First-principles data

Q: What does r2SCAN+U give for buetschliite-type K₂Mn(SeO₃)₂?
A: The phonon entropy Sph(50 K) is 30 J/(mol K), the phonon entropy Sph(100 K) is 97 J/(mol K), the phonon entropy Sph(200 K) is 209 J/(mol K), the phonon entropy Sph(298 K) is 292 J/(mol K), the phonon entropy Sph(600 K) is 461 J/(mol K) and the phonon entropy Sph(1000 K) is 595 J/(mol K).